Calculated properties

According to PET-OMat-S (machine-learned potential), BaSrRu2O6 (space group Imm2) has a unit cell volume of 258.1 Å³, a number of formula units Z of 2 and a volume per atom of 12.90 Å³. At the DFT-r2SCAN level, Pu2C3-type yttrium sesquicarbide shows a unit cell volume of 560.0 Å³ and a number of formula units Z of 8. According to DFT-PBEsol, orthorhombic Zr2CrPt (space group Cmmm) (remark: doubtful: it relaxed to a cell whose proportions differ from the given one's by over 8%) has a cell volume V of 137.0 Å³, a number of atoms in the cell of 8 and a volume per atom of 17.13 Å³. At the DFT-r2SCAN level, BeAs (space group P21/m) shows a cell volume (8 atoms) of 130.9 Å³.